At the r²SCAN+rVV10 level, HfCuRbTe2Se in Cmcm, orthorhombic shows a mean Bader charge (Rb) of 0.79 e, a mean Bader charge (Cu) of 0.26 e, a mean Bader charge (Hf) of 1.93 e, a mean Bader charge (Te) of -0.96 e and a mean Bader charge (Se) of -1.06 e.

According to r2SCAN, ZnNiTi2 in Pmma, orthorhombic has a mean Bader charge (Ti) of 1.18 e, a mean Bader charge (Ni) of -1.38 e and a mean Bader charge (Zn) of -0.99 e.

At the r2SCAN level, Rb3AcSb2O6 in P-3m1 shows a mean Bader charge (Rb) of 0.84 e, a mean Bader charge (Ac) of 2.32 e, a mean Bader charge (Sb) of 1.71 e and a mean Bader charge (O) of -1.37 e.

According to r²SCAN+U, K3Co(NO2)6 in Fm-3 has a mean Bader charge (K) of 0.90 e, a mean Bader charge (Co) of 1.24 e, a mean Bader charge (N) of 0.48 e and a mean Bader charge (O) of -0.57 e.

According to r2SCAN, Y8P3NSe3 in R-3m has a mean Bader charge (Y) of 1.67 e, a mean Bader charge (P) of -2.16 e, a mean Bader charge (N) of -2.06 e and a mean Bader charge (Se) of -1.61 e.

At the r2SCAN level, Pd2Ca3Ge2 in Pbcm, orthorhombic shows a mean Bader charge (Ca) of 1.36 e, a mean Bader charge (Pd) of -1.02 e and a mean Bader charge (Ge) of -1.03 e.

According to r²SCAN+rVV10, Bi2Sc2Sr2P in I4/mmm, tetragonal has a mean Bader charge (Sr) of 1.38 e, a mean Bader charge (Sc) of 1.54 e, a mean Bader charge (Bi) of -1.87 e and a mean Bader charge (P) of -2.08 e.

At the r2SCAN level, Ni5Pt2Ga2 in C2/m shows a mean Bader charge (Ni) of 0.06 e, a mean Bader charge (Pt) of -0.77 e and a mean Bader charge (Ga) of 0.62 e.